Task: estimate the PET-MAD-S 1.6 (machine-learned potential) result for InAlAsSb (Pm).
Answer: volume of the conventional unit cell (8 atoms) 229.7 Å³ and volume per atom 28.71 Å³

Q: What does r²SCAN+SOC give for Sb1 Se3 Te2 (#6)?
A: The volume of the conventional unit cell (6 atoms) is 172.9 Å³ and the volume per atom is 28.82 Å³.

Task: estimate the HSE06+D3(BJ) result for Ga2 In2 S1 Se2 Te1 (#8).
Answer: volume of the conventional unit cell 423.4 Å³ and number of formula units Z 2

Task: estimate the HISS result for C1 Mo1 N2 Nb3 (#44).
Answer: volume of the conventional unit cell (14 atoms) 160.7 Å³

Q: What does HSE06+D3(BJ) give for simple cubic phosphorus?
A: The volume of the conventional unit cell is 13.51 Å³, the number of atoms in the cell is 1 and the volume per atom is 13.51 Å³.

Task: estimate the PBEsol result for Au3 Cu1 S2 (#141).
Answer: volume of the conventional unit cell (48 atoms) 927.4 Å³

Q: What does r²SCAN+rVV10 give for C₇H₁₃Cl₂Mo₂NO₆ (#2)?
A: The volume of the conventional unit cell is 659.7 Å³, the number of atoms in the cell is 62 and the volume per atom is 10.64 Å³.

Q: What does PBEsol give for Al1 In3 Sb4 (#10)?
A: The volume of the conventional unit cell is 211.7 Å³ and the number of formula units Z is 1.

Task: estimate the LDA result for Rh1 Si2 (#225).
Answer: volume of the conventional unit cell 177.2 Å³ and number of atoms in the cell 12

Q: What does HSE06 give for Pb3 S4 Sn1 (#31)?
A: The volume of the conventional unit cell is 436.8 Å³, the number of formula units Z is 2 and the volume per atom is 27.30 Å³.

Task: estimate the PET-OMat-S (machine-learned potential) result for NiAg7Al8 (Pm-3m).
Answer: volume of the conventional unit cell (Z = 1) 255.5 Å³

Q: What does PET-OMat-S (machine-learned potential) give for Ba4 S3 Se1 (#221)?
A: The volume of the conventional unit cell (8 atoms) is 276.8 Å³ and the volume per atom is 34.60 Å³.